Calculated properties

MnPt5 (Cmmm) by r²SCAN → rms displacement along one axis at 298 K (Mn) 0.072 Å, rms displacement along one axis at 298 K (Pt) 0.065 Å
B2 ScAg (Pm-3m) by r²SCAN → rms displacement along one axis at 298 K (Sc) 0.098 Å, rms displacement along one axis at 298 K (Ag) 0.127 Å
Cu2MnSnTe4 (I-42m) by r2SCAN+rVV10 → rms displacement along one axis at 298 K (Cu) 0.140 Å, rms displacement along one axis at 298 K (Mn) 0.129 Å, rms displacement along one axis at 298 K (Sn) 0.113 Å, rms displacement along one axis at 298 K (Te) 0.116 Å
NaBr·2H2O (P21/c) by r2SCAN+rVV10 → rms displacement along one axis at 298 K (Na) 0.174 Å, rms displacement along one axis at 298 K (O) 0.182 Å, rms displacement along one axis at 298 K (H) 0.238 Å, rms displacement along one axis at 298 K (Br) 0.174 Å
Ti3Ni20B6 (Fm-3m) by r²SCAN → rms displacement along one axis at 298 K (Ti) 0.069 Å, rms displacement along one axis at 298 K (Ni) 0.064 Å, rms displacement along one axis at 298 K (B) 0.072 Å
Sr4Fe4O11 (Cmmm) by r2SCAN+U → rms displacement along one axis at 298 K (Sr) 0.081 Å, rms displacement along one axis at 298 K (Fe) 0.060 Å, rms displacement along one axis at 298 K (O) 0.087 Å
Sr2CoN2 (I4/mmm) by r²SCAN → rms displacement along one axis at 298 K (Sr) 0.082 Å, rms displacement along one axis at 298 K (Co) 0.086 Å, rms displacement along one axis at 298 K (N) 0.092 Å
Gd4Ga2O9 (P21/c) by r²SCAN → rms displacement along one axis at 298 K (Gd) 0.071 Å, rms displacement along one axis at 298 K (Ga) 0.068 Å, rms displacement along one axis at 298 K (O) 0.087 Å
LaAgOSe (P4/nmm) by r²SCAN → rms displacement along one axis at 298 K (Ag) 0.142 Å, rms displacement along one axis at 298 K (La) 0.079 Å, rms displacement along one axis at 298 K (O) 0.087 Å, rms displacement along one axis at 298 K (Se) 0.099 Å
LiAg3Ir2O6 (C2/m) by r²SCAN → rms displacement along one axis at 298 K (Li) 0.146 Å, rms displacement along one axis at 298 K (Ag) 0.107 Å, rms displacement along one axis at 298 K (Ir) 0.080 Å, rms displacement along one axis at 298 K (O) 0.100 Å
ilmenite-type ZnSiO3 (R-3) by r²SCAN → rms displacement along one axis at 298 K (Zn) 0.073 Å, rms displacement along one axis at 298 K (Si) 0.057 Å, rms displacement along one axis at 298 K (O) 0.065 Å
Th3P4-type La3Te4 by r2SCAN+rVV10 → rms displacement along one axis at 298 K (La) 0.106 Å, rms displacement along one axis at 298 K (Te) 0.098 Å
MnSbO4 (Cmmm) by r2SCAN+U → rms displacement along one axis at 298 K (Mn) 0.064 Å, rms displacement along one axis at 298 K (Sb) 0.056 Å, rms displacement along one axis at 298 K (O) 0.076 Å
C16 Zr2Ni (I4/mcm) by r²SCAN → rms displacement along one axis at 298 K (Zr) 0.089 Å, rms displacement along one axis at 298 K (Ni) 0.091 Å
KNaReH9 (Pnma) by r²SCAN → rms displacement along one axis at 298 K (K) 0.149 Å, rms displacement along one axis at 298 K (Na) 0.154 Å, rms displacement along one axis at 298 K (Re) 0.110 Å, rms displacement along one axis at 298 K (H) 0.197 Å
alpha-SnF2 (C2/c) by r²SCAN → rms displacement along one axis at 298 K (Sn) 0.150 Å, rms displacement along one axis at 298 K (F) 0.193 Å
Ba4CaSe5 (R-3m) by r2SCAN+rVV10 → rms displacement along one axis at 298 K (Ba) 0.099 Å, rms displacement along one axis at 298 K (Ca) 0.108 Å, rms displacement along one axis at 298 K (Se) 0.102 Å
MnSn(BO3)2 (R-3) by r2SCAN+U → rms displacement along one axis at 298 K (Mn) 0.076 Å, rms displacement along one axis at 298 K (Sn) 0.059 Å, rms displacement along one axis at 298 K (B) 0.069 Å, rms displacement along one axis at 298 K (O) 0.077 Å
A15 Nb3Pt (Pm-3n) by r²SCAN → rms displacement along one axis at 298 K (Nb) 0.073 Å, rms displacement along one axis at 298 K (Pt) 0.083 Å
NiCr3S6 (R-3) by r²SCAN → rms displacement along one axis at 298 K (Ni) 0.099 Å, rms displacement along one axis at 298 K (Cr) 0.081 Å, rms displacement along one axis at 298 K (S) 0.083 Å
K2Mg(CO3)2 (R-3m) by r²SCAN → rms displacement along one axis at 298 K (K) 0.115 Å, rms displacement along one axis at 298 K (Mg) 0.093 Å, rms displacement along one axis at 298 K (C) 0.089 Å, rms displacement along one axis at 298 K (O) 0.114 Å
Ba3(PSe4)(PO4) (P-1) by r²SCAN → rms displacement along one axis at 298 K (Ba) 0.134 Å, rms displacement along one axis at 298 K (P) 0.110 Å, rms displacement along one axis at 298 K (O) 0.128 Å, rms displacement along one axis at 298 K (Se) 0.150 Å
AgZn2GaTe4 (I-42m) by r2SCAN+rVV10 → rms displacement along one axis at 298 K (Ag) 0.151 Å, rms displacement along one axis at 298 K (Zn) 0.130 Å, rms displacement along one axis at 298 K (Ga) 0.113 Å, rms displacement along one axis at 298 K (Te) 0.112 Å
Ba2ScIrO6 (Fm-3m) by r²SCAN → rms displacement along one axis at 298 K (Ba) 0.074 Å, rms displacement along one axis at 298 K (Sc) 0.062 Å, rms displacement along one axis at 298 K (Ir) 0.048 Å, rms displacement along one axis at 298 K (O) 0.080 Å